First-principles data

We ran DFT (r2SCAN) on CdIn2S4 (cadmium thioindate) [Fd-3m, cubic] and found that its one-dimensional rms displacement of Cd atoms at 298 K is 0.112 Å, its one-dimensional rms displacement of In atoms at 298 K is 0.107 Å and its one-dimensional rms displacement of S atoms at 298 K is 0.098 Å. We ran r2SCAN+rVV10 on CaIn2As2 [R-3m, rhombohedral] and found that its one-dimensional rms displacement of Ca atoms at 298 K is 0.107 Å, its one-dimensional rms displacement of In atoms at 298 K is 0.105 Å and its one-dimensional rms displacement of As atoms at 298 K is 0.098 Å. When LaAlTeO6 [P-31c] is calculated with DFT (r2SCAN), the one-dimensional rms displacement of La atoms at 298 K is 0.078 Å, the one-dimensional rms displacement of Al atoms at 298 K is 0.068 Å, the one-dimensional rms displacement of Te atoms at 298 K is 0.059 Å and the one-dimensional rms displacement of O atoms at 298 K is 0.082 Å. We ran DFT (r2SCAN) on Ba2Sc2(B2O5)(BO3)2 [C2/c, monoclinic] and found that its one-dimensional rms displacement of Ba atoms at 298 K is 0.099 Å, its one-dimensional rms displacement of Sc atoms at 298 K is 0.078 Å, its one-dimensional rms displacement of B atoms at 298 K is 0.081 Å and its one-dimensional rms displacement of O atoms at 298 K is 0.105 Å. We ran DFT (r2SCAN) on Ti5GeSb2 [I4/mcm, tetragonal] and found that its one-dimensional rms displacement of Ti atoms at 298 K is 0.074 Å, its one-dimensional rms displacement of Ge atoms at 298 K is 0.070 Å and its one-dimensional rms displacement of Sb atoms at 298 K is 0.072 Å. When pyrochlore calcium pyrotantalate is calculated with DFT (r2SCAN), the one-dimensional rms displacement of Ca atoms at 298 K is 0.100 Å, the one-dimensional rms displacement of Ta atoms at 298 K is 0.063 Å and the one-dimensional rms displacement of O atoms at 298 K is 0.079 Å. We ran r2SCAN+U on Ni2PdF8 [C2/m, monoclinic] and found that its one-dimensional rms displacement of Ni atoms at 298 K is 0.080 Å, its one-dimensional rms displacement of Pd atoms at 298 K is 0.073 Å and its one-dimensional rms displacement of F atoms at 298 K is 0.109 Å. We ran DFT (r2SCAN) on D022 NbPd3 and found that its one-dimensional rms displacement of Nb atoms at 298 K is 0.065 Å and its one-dimensional rms displacement of Pd atoms at 298 K is 0.066 Å. When FeAlF6 [R-3, rhombohedral] is calculated with r2SCAN+U, the one-dimensional rms displacement of Fe atoms at 298 K is 0.068 Å, the one-dimensional rms displacement of Al atoms at 298 K is 0.069 Å and the one-dimensional rms displacement of F atoms at 298 K is 0.097 Å. When B19 VPt is calculated with DFT (r2SCAN), the one-dimensional rms displacement of V atoms at 298 K is 0.063 Å and the one-dimensional rms displacement of Pt atoms at 298 K is 0.056 Å. When Al4C2SeS [I-4] is calculated with DFT (r2SCAN), the one-dimensional rms displacement of Al atoms at 298 K is 0.073 Å, the one-dimensional rms displacement of C atoms at 298 K is 0.071 Å, the one-dimensional rms displacement of Se atoms at 298 K is 0.070 Å and the one-dimensional rms displacement of S atoms at 298 K is 0.072 Å. We ran r2SCAN+U on Sr3YCr2O8 [P1] and found that its one-dimensional rms displacement of Sr atoms at 298 K is 0.073 Å, its one-dimensional rms displacement of Y atoms at 298 K is 0.072 Å, its one-dimensional rms displacement of Cr atoms at 298 K is 0.058 Å and its one-dimensional rms displacement of O atoms at 298 K is 0.084 Å. We ran r2SCAN+rVV10 on antifluorite Rb2S [Fm-3m] and found that its one-dimensional rms displacement of Rb atoms at 298 K is 0.161 Å and its one-dimensional rms displacement of S atoms at 298 K is 0.149 Å. We ran DFT (r2SCAN) on MgZrPt2Sb2 [I-42d, tetragonal] and found that its one-dimensional rms displacement of Mg atoms at 298 K is 0.092 Å, its one-dimensional rms displacement of Zr atoms at 298 K is 0.064 Å, its one-dimensional rms displacement of Pt atoms at 298 K is 0.072 Å and its one-dimensional rms displacement of Sb atoms at 298 K is 0.069 Å. When Mg2PdF8 [C2/m, monoclinic] is calculated with DFT (r2SCAN), the one-dimensional rms displacement of Mg atoms at 298 K is 0.086 Å, the one-dimensional rms displacement of Pd atoms at 298 K is 0.075 Å and the one-dimensional rms displacement of F atoms at 298 K is 0.107 Å. When CaCuVTe3 [P2_1/m, monoclinic] is calculated with r2SCAN+rVV10, the one-dimensional rms displacement of Ca atoms at 298 K is 0.126 Å, the one-dimensional rms displacement of Cu atoms at 298 K is 0.146 Å, the one-dimensional rms displacement of V atoms at 298 K is 0.112 Å and the one-dimensional rms displacement of Te atoms at 298 K is 0.109 Å. When Cs2KMoF6 [Fm-3m, cubic] is calculated with r2SCAN+U, the one-dimensional rms displacement of Cs atoms at 298 K is 0.146 Å, the one-dimensional rms displacement of K atoms at 298 K is 0.109 Å, the one-dimensional rms displacement of Mo atoms at 298 K is 0.094 Å and the one-dimensional rms displacement of F atoms at 298 K is 0.183 Å. When BaGaF5 [P2_12_12_1, orthorhombic] is calculated with DFT (r2SCAN), the one-dimensional rms displacement of Ba atoms at 298 K is 0.098 Å, the one-dimensional rms displacement of Ga atoms at 298 K is 0.086 Å and the one-dimensional rms displacement of F atoms at 298 K is 0.119 Å. When orthorhombic perovskite barium hafnium sulfide is calculated with DFT (r2SCAN), the one-dimensional rms displacement of Ba atoms at 298 K is 0.118 Å, the one-dimensional rms displacement of Hf atoms at 298 K is 0.083 Å and the one-dimensional rms displacement of S atoms at 298 K is 0.106 Å. When CaVTeO6 [P-31c, trigonal] is calculated with DFT (r2SCAN), the one-dimensional rms displacement of Ca atoms at 298 K is 0.091 Å, the one-dimensional rms displacement of V atoms at 298 K is 0.082 Å, the one-dimensional rms displacement of Te atoms at 298 K is 0.076 Å and the one-dimensional rms displacement of O atoms at 298 K is 0.091 Å. We ran DFT (r2SCAN) on Y2MgIrO6 [P21/c] and found that its one-dimensional rms displacement of Y atoms at 298 K is 0.070 Å, its one-dimensional rms displacement of Mg atoms at 298 K is 0.069 Å, its one-dimensional rms displacement of Ir atoms at 298 K is 0.052 Å and its one-dimensional rms displacement of O atoms at 298 K is 0.079 Å. We ran r2SCAN+rVV10 on Pt2S3 (platinum sesquisulfide) [R-3m, rhombohedral] and found that its one-dimensional rms displacement of Pt atoms at 298 K is 0.064 Å and its one-dimensional rms displacement of S atoms at 298 K is 0.074 Å. We ran DFT (r2SCAN) on InAsO3 [R3m, rhombohedral] and found that its one-dimensional rms displacement of In atoms at 298 K is 0.085 Å, its one-dimensional rms displacement of As atoms at 298 K is 0.097 Å and its one-dimensional rms displacement of O atoms at 298 K is 0.112 Å. We ran r2SCAN+rVV10 on Rb3InS3 [C2/m] and found that its one-dimensional rms displacement of Rb atoms at 298 K is 0.174 Å, its one-dimensional rms displacement of In atoms at 298 K is 0.132 Å and its one-dimensional rms displacement of S atoms at 298 K is 0.158 Å. We ran DFT (r2SCAN) on montebrasite (LiAl(PO4)(OH)) and found that its one-dimensional rms displacement of Li atoms at 298 K is 0.115 Å, its one-dimensional rms displacement of Al atoms at 298 K is 0.061 Å, its one-dimensional rms displacement of H atoms at 298 K is 0.137 Å, its one-dimensional rms displacement of P atoms at 298 K is 0.056 Å and its one-dimensional rms displacement of O atoms at 298 K is 0.075 Å. We ran DFT (r2SCAN) on ordered Sr0.5Ca0.5O2 [C2, monoclinic] and found that its one-dimensional rms displacement of Sr atoms at 298 K is 0.080 Å, its one-dimensional rms displacement of Ca atoms at 298 K is 0.083 Å and its one-dimensional rms displacement of O atoms at 298 K is 0.096 Å. We ran DFT (r2SCAN) on HP2-SiS2 [P21/c] and found that its one-dimensional rms displacement of Si atoms at 298 K is 0.109 Å and its one-dimensional rms displacement of S atoms at 298 K is 0.123 Å. When La2HfSe5 [Pnma, orthorhombic] is calculated with DFT (r2SCAN), the one-dimensional rms displacement of La atoms at 298 K is 0.091 Å, the one-dimensional rms displacement of Hf atoms at 298 K is 0.083 Å and the one-dimensional rms displacement of Se atoms at 298 K is 0.091 Å. We ran DFT (r2SCAN) on SmNiIn [P-62m] and found that its one-dimensional rms displacement of Sm atoms at 298 K is 0.093 Å, its one-dimensional rms displacement of Ni atoms at 298 K is 0.103 Å and its one-dimensional rms displacement of In atoms at 298 K is 0.092 Å.